[r²SCAN] LaLuZn2 (space group Fm-3m): unit cell volume (16 atoms) = 381.0 Å³
[r²SCAN] TaNiP (space group Pnma): unit cell volume (12 atoms) = 152.8 Å³